We ran r2SCAN meta-GGA on Ca2CeHfP4 (space group P2/m) and found that its atomic volume is 22.8 Å3/atom.
When Si(001) with a Hf2Si overlayer, with Ca segregated at the interface is calculated with r2SCAN meta-GGA, the energy per unit interface area is 0.89 J m⁻².
We ran r2SCAN with HSE06 band edges on H_i in Li1 Mo4 Nd2 O16 Tl1 (space group C2/c, monoclinic) and found that its number of unpaired electrons in the +1 charge state is 0.00 and its number of unpaired electrons in the 0 charge state is 1.
When Ga3 Mn1 Na3 O8 (space group R-3m, rhombohedral) is calculated with r2SCAN+U, the magnetization M is 0.00 μB/atom.
We ran HSE06 hybrid DFT on Ba1 Nb2 O6 Ti2 (space group P4/mmm, tetragonal) and found that its calculated Eg is 0.00 eV.
We ran r2SCAN meta-GGA on Fe1 Nb2 Pt1 (space group P4/mmm, tetragonal) and found that its E_form is -0.26 eV/atom.
When pseudocubic Si3P4 (space group P-43m, cubic) is calculated with r2SCAN meta-GGA, the highest polar longitudinal optical phonon frequency is 532 cm⁻¹.
When Pt4 Rh3 V2 (space group C2/m, monoclinic) is calculated with r2SCAN meta-GGA, the partial DOS of V 3d states at EF per eV and V atom is 1.13, the partial DOS of Rh 4d states at EF per eV and Rh atom is 1.05 and the partial DOS of Pt 5d states at EF per eV and Pt atom is 0.61.